At the r2SCAN+U level, Ca2CoNiO12Si4 (No. 5) (at 600 K) shows a median mean free path of heat-carrying phonons of 8.7 nm, a median speed of heat-carrying phonons of 3.7 km/s and a median lifetime of the phonons responsible for heat conduction of 2.4 ps.
At the r2SCAN+U level, CsNaFe9(PO4)6F2 (P-1) shows an electron effective mass of 9.50 m_e.